BeHgS2 [#122] by GW (G₀W₀@r²SCAN) → calculated least direct gap 2.79 eV, quasiparticle weight at valence top 0.77, quasiparticle weight at conduction bottom 0.79, calculated band gap with spin-orbit coupling 2.78 eV, calculated least direct gap with spin-orbit coupling 2.78 eV
Ti2S [#194] by optB88-vdW → lowest optical phonon at the zone centre (negative if imaginary) 118.8 cm⁻¹